orthorhombic GdNiAl2 in Cmcm by DFT (r2SCAN) => formation energy -0.64 eV/atom
monoclinic TiPt2Se5Te in Cm by rVV10 => lowest optical phonon at the zone centre (negative if imaginary) 35.75 cm⁻¹